First-principles data

According to DFT-r2SCAN, V$_2$Mo$_8$Al in C2/m has a formation energy of -0.10 eV per atom.
At the DFT-r2SCAN level, HfTa$_5$Mo$_4$ in P4/mmm shows a formation energy of -0.13 eV per atom.
At the r²SCAN+rVV10 level, K$_3$TaPoSe$_3$ in R3m shows a formation energy of -1.15 eV per atom.
At the TM level, V$_3$GeC in Cmcm (remark: doubtful: it includes the strain energy of another functional's geometry) shows a formation energy of -0.59 eV per atom.
At the r²SCAN+rVV10 level, Zn$_5$CN$_2$ in C222 shows a formation energy of -0.04 eV per atom.
According to DFT-r2SCAN, Cs$_6$BaCl$_8$ in Fm-3m has a formation energy of -2.37 eV per atom.
At the DFT-r2SCAN level, NbRu5NiAl5 in I-4m2 shows a formation energy of -0.74 eV per atom.
At the DFT-PBEsol level, CrPt4Zn in P4/mmm (remark: not the ground state) shows a formation energy of -0.31 eV per atom.